{"formula": "AlB2-type PuB2", "sg": "P6/mmm", "xc": "PBEsol", "remark": "not the ground state", "total magnetic moment per formula unit [μB]": 3.87}
{"formula": "rhombohedral Ni4As3P5", "sg": "R3, No. 146", "xc": "r²SCAN", "total magnetic moment per formula unit [μB]": 0.00}
{"formula": "rhombohedral Fe4Mn3La8O24", "sg": "R-3, No. 148", "xc": "r2SCAN+U", "total magnetic moment per formula unit [μB]": 29.00}
{"formula": "MnAl2Te4", "sg": "I-42m", "xc": "r²SCAN", "total magnetic moment per formula unit [μB]": 0.00}
{"formula": "trigonal Ga8Sb3Se8", "sg": "P-3, No. 147", "xc": "r2SCAN+D4", "total magnetic moment per formula unit [μB]": 0.00}
{"formula": "orthorhombic NiCo5ZrSi6", "sg": "Cmm2, No. 35", "xc": "PBEsol", "total magnetic moment per formula unit [μB]": 0.09}
{"formula": "rhombohedral Pb3Li13", "sg": "R-3m, No. 166", "xc": "r²SCAN", "total magnetic moment per formula unit [μB]": 0.00}
{"formula": "Zn2H4C(CO3)2", "sg": "Cm", "xc": "PBEsol", "total magnetic moment per formula unit [μB]": 0.00}
{"formula": "monoclinic GaBa2Se3", "sg": "P2_1/m, No. 11", "xc": "r²SCAN", "total magnetic moment per formula unit [μB]": 0.00}
{"formula": "rhombohedral La2AsBr2", "sg": "R-3m, No. 166", "xc": "vdW-DF3-opt2", "total magnetic moment per formula unit [μB]": 0.00}
{"formula": "tetragonal Cu3Co3VNb", "sg": "P-4m2, No. 115", "xc": "PBEsol", "remark": "another spin order may be lower", "total magnetic moment per formula unit [μB]": 1.39}
{"formula": "rutile MoO2", "xc": "PBEsol", "total magnetic moment per formula unit [μB]": 1.85}
{"formula": "orthorhombic Sn2MnS4", "sg": "Cmmm, No. 65", "xc": "r²SCAN", "total magnetic moment per formula unit [μB]": 0.00}
{"formula": "KIrSe2", "sg": "P-3m1", "xc": "r²SCAN", "total magnetic moment per formula unit [μB]": 0.00}
{"formula": "K2Be(CN2)2", "sg": "I-4", "xc": "r²SCAN", "total magnetic moment per formula unit [μB]": 0.00}
{"formula": "orthorhombic Ga2CoK", "sg": "Cmme, No. 67", "xc": "r²SCAN", "total magnetic moment per formula unit [μB]": 0.00}
{"formula": "orthorhombic MoVNbHfO8", "sg": "Pmmm, No. 47", "xc": "PBEsol", "remark": "another spin order may be lower", "total magnetic moment per formula unit [μB]": 3.63}
{"formula": "monoclinic VTa3", "sg": "C2/m, No. 12", "xc": "r²SCAN", "total magnetic moment per formula unit [μB]": 0.00}
{"formula": "cubic Rh8Mn7P", "sg": "Pm-3m, No. 221", "xc": "r2SCAN+rVV10", "total magnetic moment per formula unit [μB]": 30.87}
{"formula": "monoclinic PtVSe3Te", "sg": "Pm, No. 6", "xc": "HSE06+D3(BJ)", "remark": "another spin order may be lower", "total magnetic moment per formula unit [μB]": 1.01}
{"formula": "Y3Rh2Sb3", "sg": "C2/m", "xc": "r²SCAN", "total magnetic moment per formula unit [μB]": 0.00}
{"formula": "MgZnMoO5", "sg": "C2/m", "xc": "r²SCAN", "total magnetic moment per formula unit [μB]": 0.00}
{"formula": "tetragonal ZnEu", "sg": "P4/mmm, No. 123", "xc": "LDA+U", "total magnetic moment per formula unit [μB]": 0.00}
{"formula": "CsVAs2O7", "sg": "C2", "xc": "LAK", "remark": "another spin order may be lower", "total magnetic moment per formula unit [μB]": 2.00}
{"formula": "orthorhombic ScSbO4", "sg": "Cmmm, No. 65", "xc": "HSE06", "total magnetic moment per formula unit [μB]": 0.00}
{"formula": "monoclinic SiI2Br", "sg": "C2/m, No. 12", "xc": "r2SCAN+D4", "total magnetic moment per formula unit [μB]": 0.00}
{"formula": "orthorhombic CuNa2P", "sg": "Cmcm, No. 63", "xc": "r2SCAN+rVV10", "total magnetic moment per formula unit [μB]": 0.00}
{"formula": "orthorhombic IrVO4", "sg": "Cmmm, No. 65", "xc": "AM05", "total magnetic moment per formula unit [μB]": 0.63}
{"formula": "NaAg2Mg2Ga3S8", "sg": "Pc", "xc": "HSE06", "total magnetic moment per formula unit [μB]": 0.00}
{"formula": "Zr6MnP2", "sg": "P-62m", "xc": "r²SCAN", "total magnetic moment per formula unit [μB]": 0.00}
{"formula": "orthorhombic Co4La2Sb3As", "sg": "Amm2, No. 38", "xc": "r2SCAN+rVV10", "remark": "another spin order may be lower", "total magnetic moment per formula unit [μB]": 3.87}
{"formula": "trigonal GeC3F", "sg": "P-3m1, No. 164", "xc": "r²SCAN", "total magnetic moment per formula unit [μB]": 0.00}